Q: What does a dielectric-dependent hybrid+SOC give for the β-Al0.75In0.5Ga0.75O3/β-Ga1.75Al0.25O3 heterojunction, strained to β-Al0.75In0.5Ga0.75O3 (001) (remark: this method failed a lab check: barrier for holes)?
A: The band offset VBM(β-Al0.75In0.5Ga0.75O3) − VBM(β-Ga1.75Al0.25O3) is -0.008 eV.

Task: estimate the a dielectric-dependent hybrid+SOC result for the BiLu0.25Al0.75O3/KSb0.25Ta0.75O3 heterojunction, strained to KSb0.25Ta0.75O3 (001).
Answer: band offset VBM(BiAl0.75Lu0.25O3) − VBM(KTa0.75Sb0.25O3) 0.636 eV, calculated energy gap of BiLu0.25Al0.75O3 3.080 eV and calculated energy gap of KSb0.25Ta0.75O3 4.124 eV

Q: What does a dielectric-dependent hybrid+SOC give for the β-AlGaO3/β-Ga1.75In0.25O3 heterojunction, strained to β-Ga2O3 (010) (remark: this method failed a lab check: barrier for holes)?
A: The band offset VBM(β-AlGaO3) − VBM(β-Ga1.75In0.25O3) is 0.017 eV.

Task: estimate the a dielectric-dependent hybrid+SOC result for the PbSn0.25Hf0.75O3/BiYO3 heterojunction, strained to PbSn0.25Hf0.75O3 (001).
Answer: band offset VBM(PbHf0.75Sn0.25O3) − VBM(BiYO3) -0.410 eV, calculated energy gap of PbSn0.25Hf0.75O3 3.569 eV and calculated energy gap of BiYO3 3.593 eV

Task: estimate the HSE06+SOC result for the In0.125Al0.5Ga0.375N/Ga0.875Al0.125N heterojunction, strained to GaN (0001) (remark: this method failed a lab check: barrier for holes).
Answer: band offset VBM(In0.125Al0.5Ga0.375N) − VBM(Al0.125Ga0.875N) -0.012 eV

Task: estimate the a dielectric-dependent hybrid+SOC result for the β-Al0.25In0.5Ga1.25O3/β-Al0.25In0.25Ga1.5O3 heterojunction, strained to β-Al0.25In0.25Ga1.5O3 (010) (remark: this method failed a lab check: barrier for holes).
Answer: band offset VBM(β-Al0.25In0.5Ga1.25O3) − VBM(β-Al0.25In0.25Ga1.5O3) 0.111 eV

Q: What does a dielectric-dependent hybrid+SOC give for β-Al0.25Ga1.75O3/β-Al1.25Ga0.75O3 on β-AlIn0.25Ga0.75O3(−201) (remark: this method failed a lab check: barrier for holes)?
A: The band offset VBM(β-Al0.25Ga1.75O3) − VBM(β-Al1.25Ga0.75O3) is 0.253 eV.

Q: What does a dielectric-dependent hybrid+SOC give for the KNbO3/BaGe0.75Zr0.25O3 heterojunction, strained to KNbO3 (001)?
A: The band offset VBM(KNbO3) − VBM(BaZr0.25Ge0.75O3) is -0.162 eV, the calculated energy gap of KNbO3 is 2.889 eV and the calculated energy gap of BaGe0.75Zr0.25O3 is 3.749 eV.